DFT results

1. AsHgSb in P3m1, No. 156: HSE12s (remark: doubtful: it includes the strain energy of another functional's geometry) ΔE (vs. R3m phase) 0.54 meV per atom